First-principles data

r2SCAN predicts that Sn₁₆NbSc₂Lu₅ (P1̄, triclinic) has a magnetic moment of 0.00 μB/formula unit.

HSE06 gives rhombohedral GaLaO₃ a net moment of 0.00 μB/formula unit.

r2SCAN+rVV10 gives CsTl4F5 (P-1) a magnetic moment of 0.00 μB/formula unit.

PBEsol gives Ni₂Fe₃ (C2/m, monoclinic) a net magnetic moment of 8.76 μB per formula unit.

LDA predicts that RhAg (P4/mmm, tetragonal) (remark: doubtful) has a total spin moment per formula unit of 0.26 μB.

PBEsol gives BiCa₂SrN (P4/mmm, tetragonal) a magnetic moment per formula unit of 0.00 μB.

r2SCAN+U predicts that cubic perovskite SrFeO3 (Pm-3m) has a net magnetic moment of 4.0 μB/formula unit.

r2SCAN+rVV10 gives PdIF (Pc, monoclinic) a magnetic moment of 0.00 μB/formula unit.

rev-vdW-DF2 gives molysite (FeCl₃) (R3̄, rhombohedral) (remark: not the ground state) a net magnetic moment of 5.01 μB/formula unit.

HSE06 predicts that Ta₂Ni₂Mg₂O₉ (P3̄c1, trigonal) (remark: the magnetic order is undecided) has a total spin moment of 0.00 μB/formula unit.

r2SCAN+D4 gives PH₄Cl₃ (Cmc2₁, orthorhombic) a total spin moment per formula unit of 0.00 μB.

r2SCAN+rVV10 gives PuTlNa₂Cl₆ (R3, rhombohedral) a magnetic moment of 5.0 μB/formula unit.

r2SCAN gives VAg₂CsSe₃S (C2, monoclinic) a net magnetic moment of 0.00 μB per formula unit.

PBEsol predicts that PdCeCd (P6̄2m, hexagonal) (remark: doubtful) has a net moment of 0.58 μB/formula unit.

r2SCAN gives NiCePH₂ (P6₃/mmc, hexagonal) a total magnetic moment of 0.00 μB/formula unit.

r2SCAN gives CuAgS (Cmme, orthorhombic) a magnetic moment of 0.00 μB per formula unit.

PBEsol gives GaZn₂Ti₃ (Cmmm, orthorhombic) a total magnetic moment per formula unit of 0.00 μB.

r2SCAN gives BaCaSrFeO6 (I-4) (remark: another spin order may be lower) a net magnetic moment of 4.0 μB per formula unit.

r2SCAN gives AlBeTaSi (I4̄m2, tetragonal) a magnetic moment per formula unit of 0.00 μB.

r2SCAN predicts that In₃Mn₃Li₄O₁₂ (F222, orthorhombic) (remark: another spin order may be lower) has a total spin moment per formula unit of 10.01 μB.

PBE predicts that Hf2CrN3 (C2/c) (remark: another spin order may be lower) has a net moment per formula unit of 2.00 μB.

r2SCAN gives LaIr2O6 (P-31m) a total spin moment of 0.00 μB per formula unit.

PBEsol gives TlAlF4 (C2/c) a magnetic moment per formula unit of 0.00 μB.

r2SCAN gives Zr2Se (Pnnm) a magnetic moment of 0.00 μB per formula unit.